Calculations on MoRuTi₂ [P4/mmm] with DFT-LDA yield a lowest Γ-point phonon frequency excluding acoustic modes (imaginary reported as negative) of 146.3 1/cm.
Calculations on ThWO₇Te [P2₁/c] with r2SCAN meta-GGA yield an electron effective mass for density of states calculations of 2.03 m₀, an effective electron mass mn* in the direction of lowest mass of 1.71 m₀, an electron effective mass in the heaviest direction of 4.14 m₀, a vertical energy gap from the conduction band edge to the next band up of 0.12 eV, a hole density-of-states effective mass of 1.59 m₀ and a hole effective mass in the lightest direction of 0.84 m₀.
Calculations on GeSi₂N₄ [Pm] (-2% isotropic strain within the (100) plane) with HSE06@PBE yield a theoretical band gap of 5.44 eV.
With r2SCAN meta-GGA, we obtain for TiCuNaF₇ [Imma] a theoretical min. direct gap of 1.39 eV.